DFT results

Pt3Ge (I4/mcm)
functional: HSE06 + spin-orbit coupling
intrinsic electrical conductivity divided by the relaxation time at 300 K: 29 ×10¹⁸ per Ω m s
intrinsic electrical conductivity divided by the relaxation time at 600 K: 38 ×10¹⁸ per Ω m s
intrinsic electrical conductivity divided by the relaxation time at 900 K: 50 ×10¹⁸ per Ω m s

vacancy-ordered double perovskite cesium tellurium iodide
functional: HSE06 + spin-orbit coupling
intrinsic electrical conductivity divided by the relaxation time at 900 K: 0.00099 ×10¹⁸ per Ω m s

Ga2GeSe (I-42d)
functional: HSE06 + spin-orbit coupling
σ_aa/τ at zero doping and T = 900 K: 0.0051 ×10¹⁸ per Ω m s
undoped electrical conductivity over relaxation time along the c axis at 900 K: 0.0050 ×10¹⁸ per Ω m s

ordered Hg0.25Zn0.75Se (Pmn2_1)
functional: HSE06 + spin-orbit coupling
intrinsic electrical conductivity divided by the relaxation time at 900 K: 0.00020 ×10¹⁸ per Ω m s

BiInS2 (C2/m)
functional: HSE06 + spin-orbit coupling
largest principal value of the undoped σ/τ tensor at 300 K: 59 ×10¹⁸ per Ω m s
largest principal value of the undoped σ/τ tensor at 600 K: 60 ×10¹⁸ per Ω m s
largest principal value of the undoped σ/τ tensor at 900 K: 65 ×10¹⁸ per Ω m s
undoped conductivity-to-relaxation-time ratio in the second most conductive principal direction at 300 K: 23 ×10¹⁸ per Ω m s
undoped conductivity-to-relaxation-time ratio in the second most conductive principal direction at 600 K: 24 ×10¹⁸ per Ω m s
undoped conductivity-to-relaxation-time ratio in the second most conductive principal direction at 900 K: 25 ×10¹⁸ per Ω m s

CuAuSe4 (P2_1/m)
functional: HSE06 + spin-orbit coupling
largest principal value of the undoped σ/τ tensor at 600 K: 0.049 ×10¹⁸ per Ω m s
largest principal value of the undoped σ/τ tensor at 900 K: 0.47 ×10¹⁸ per Ω m s
undoped conductivity-to-relaxation-time ratio in the second most conductive principal direction at 300 K: 6.1e-05 ×10¹⁸ per Ω m s
undoped conductivity-to-relaxation-time ratio in the second most conductive principal direction at 600 K: 0.023 ×10¹⁸ per Ω m s
undoped conductivity-to-relaxation-time ratio in the second most conductive principal direction at 900 K: 0.21 ×10¹⁸ per Ω m s

Ge2SeS (Pmc21)
functional: r²SCAN + spin-orbit coupling
remark: The undoped crystal's own electrons and holes change the coefficient by 10 μV/K or more up to 10¹⁸ per cm³ at 900 K, and the second set's often at heavier doping and lower temperature too. Those values hang on the gap, and on giving electrons and holes the same relaxation time. r2SCAN usually makes a gap too narrow. HSE06 gives these bands a gap of 1.51 eV
intrinsic electrical conductivity divided by the relaxation time at 600 K: 7.3e-05 ×10¹⁸ per Ω m s
intrinsic electrical conductivity divided by the relaxation time at 900 K: 0.0082 ×10¹⁸ per Ω m s

mixed-valence perovskite CsAuBr3
functional: r²SCAN + spin-orbit coupling
remark: The undoped crystal's own electrons and holes change the coefficient by 10 μV/K or more up to 10¹⁹ per cm³ at 600 K and up to 10¹⁹ at 900 K, and the second set's often at heavier doping and lower temperature too. Those values hang on the gap, and on giving electrons and holes the same relaxation time. r2SCAN usually makes a gap too narrow. HSE06 gives these bands a gap of 0.72 eV
intrinsic electrical conductivity divided by the relaxation time at 300 K: 0.0032 ×10¹⁸ per Ω m s
intrinsic electrical conductivity divided by the relaxation time at 600 K: 0.37 ×10¹⁸ per Ω m s
intrinsic electrical conductivity divided by the relaxation time at 900 K: 2.1 ×10¹⁸ per Ω m s

LiAg3O2 (Ibam)
functional: HSE06 + spin-orbit coupling
intrinsic electrical conductivity divided by the relaxation time at 900 K: 6.6e-05 ×10¹⁸ per Ω m s

SnS2 (Fd-3m)
functional: r²SCAN + spin-orbit coupling
intrinsic electrical conductivity divided by the relaxation time at 900 K: 0.0024 ×10¹⁸ per Ω m s

NbGa3 (I4/mmm)
functional: r²SCAN + spin-orbit coupling
remark: The undoped crystal's own electrons and holes change the coefficient by 10 μV/K or more up to 10²¹ per cm³ at 300 K, up to 10²¹ at 600 K and up to 10²¹ at 900 K, and the second set's often at heavier doping and lower temperature too. Those values, of which some even have their sign reversed, hang on the overlap, and on giving electrons and holes the same relaxation time. HSE06 gives these bands no gap
intrinsic electrical conductivity divided by the relaxation time at 300 K: 82 ×10¹⁸ per Ω m s
intrinsic electrical conductivity divided by the relaxation time at 600 K: 85 ×10¹⁸ per Ω m s
intrinsic electrical conductivity divided by the relaxation time at 900 K: 90 ×10¹⁸ per Ω m s

YNbPd2Sn2 (Pmn2_1)
functional: HSE06 + spin-orbit coupling
undoped electrical conductivity over relaxation time along the c axis at 300 K: 6.7e-05 ×10¹⁸ per Ω m s
undoped electrical conductivity over relaxation time along the c axis at 600 K: 0.044 ×10¹⁸ per Ω m s
undoped electrical conductivity over relaxation time along the c axis at 900 K: 0.51 ×10¹⁸ per Ω m s